- TiYNaO₄ [Pbcm, No. 57], (100) surface, Na termination above O: DFT (r2SCAN) change in distance of the outermost Na atoms from the slab midplane on relaxation -0.06 Å
- ZnSr₂P₂ [Ibam, No. 72], point defect Zn_P: r²SCAN+rVV10 with HSE06 band edges (+3/+2) level relative to the valence band maximum 0.12 eV, (+3/+2) level's depth below the conduction band minimum 1.28 eV, (+2/+1) level relative to the valence band maximum 0.47 eV, (+2/+1) level's depth below the conduction band minimum 0.93 eV
- PtRuZr₂Sb₂ [I-42d, No. 122]: DFT (r2SCAN) average Zr Bader charge 1.66 e, average Ru Bader charge -1.27 e, average Pt Bader charge -1.61 e, average Sb Bader charge -0.21 e
- WCsBr₆ [R-3m, No. 166], ε_biax = +3% in the (0001) plane: SevenNet-l3i5 (machine-learned potential) (remark: without LO-TO splitting) highest phonon wavenumber at q = 0 (without LO–TO splitting) 209 1/cm
- B₂AsP [I-42d, No. 122]: DFT (r2SCAN) vibrational Helmholtz energy A_vib at 50 K 92 meV/atom, vibrational Helmholtz energy A_vib at 100 K 91 meV/atom, vibrational Helmholtz energy A_vib at 200 K 87 meV/atom, vibrational Helmholtz energy A_vib at 298 K 77 meV/atom, vibrational Helmholtz energy A_vib at 600 K 16 meV/atom, vibrational Helmholtz energy A_vib at 1000 K -118 meV/atom
- Cs3H2I [P-3m1]: DD-RSH-CAM calculated energy gap 5.2 eV
- K2NiF4-type Ca2GeO4 [I4/mmm], +1.5% biaxial strain in the (100) plane, other dimensions held: DFT (r2SCAN) strong optical absorption onset E_onset at 10 μm⁻¹ 5.043 eV, power reflection coefficient at 589 nm 10.40 %, optical constant n at 589 nm 1.952, imaginary part of the refractive index at 589 nm 0.000, optical constant n at 193 nm 2.569, imaginary part of the refractive index at 193 nm 0.467
- I4/mmm Ba4As2O(001) on Fm-3m RbI(100): r²SCAN+rVV10 work per unit area to separate the interface into two free surfaces 0.478 J m-2, smallest cross-interface atomic separation 3.49 Å, interface dipole -0.343 eV
- kurgantaite SrCaB₅O₉Cl·H₂O: DFT (r2SCAN) (remark: signs depend on the cell's orientation) piezoelectric strain coefficient d21 9.7 pC/N, piezoelectric strain coefficient d22 -9.6 pC/N, piezoelectric strain coefficient d23 4.7 pC/N, piezoelectric strain coefficient d24 5.9 pC/N, piezoelectric strain coefficient d25 1.5 pC/N, piezoelectric strain coefficient d26 -2.6 pC/N
- PdNi₃Ti₃ [P6₃/m, No. 176]: DFT (r2SCAN) ħω_p 2.06 eV, RMS Fermi velocity 1.53 ×10⁵ m/s, ρ0 × λ 20.7 ×10⁻¹⁶ Ω m², plasma frequency along the direction where it is lowest 2.01 eV, largest principal value of ωp 2.17 eV, resistivity–mean free path product along the best axis 20.1 ×10⁻¹⁶ Ω m²
- LaScSiO [P4/nmm]: DFT (r2SCAN) mean atomic volume 22 A^3/atom
- ordered Mg₀.₇₅Zn₀.₂₅O [Pm-3m, No. 221], point defect V_Zn: r²SCAN with HSE06 band edges (remark: further charges may be stable) no. of unpaired e⁻ (charge -1) 1, no. of unpaired e⁻ (charge -2) 0.00